Computed values

| Formula | Symmetry | Functional | Result |
|---|---|---|---|
| Fe3Se8Ta2 | Pbam, No. 55 | DFT (r2SCAN) | total magnetic moment per atom 0.48 μB/atom |
| Sr6RhIr | Amm2 | r²SCAN+rVV10 | width of the photon-energy range with hyperbolic dispersion 0.00 eV; ⟨ε_2^inter⟩ (800–2500 nm) 22 |
| F-43m GaAs(110) on Fm-3m CeO2(110) | - | r²SCAN+rVV10 with HSE06 band edges | hole barrier from the film into the substrate 2.59 eV; electron barrier from the substrate into the film 0.41 eV |
| Cr2Ge2Th | I4/mmm, No. 139 | DFT (r2SCAN) | N_6d(E_F) of Th in states/(eV·Th atom) 0.22; N_5f(E_F) of Th in states/(eV·Th atom) 0.25; N_3d(E_F) of Cr in states/(eV·Cr atom) 0.36; N_4s(E_F) of Ge in states/(eV·Ge atom) 0.020; N_4p(E_F) of Ge in states/(eV·Ge atom) 0.14 |